DFT results

formula & symmetry & functional & result \\
\hline
RbHPo & Amm2 & r2SCAN+rVV10 & real part of the dielectric function at 633 nm -1.2; imaginary part of the dielectric constant at a wavelength of 633 nm 0.31 \\
Mg3La2SiP6 & Pnma & r2SCAN meta-GGA & E_form -1.03 eV per atom \\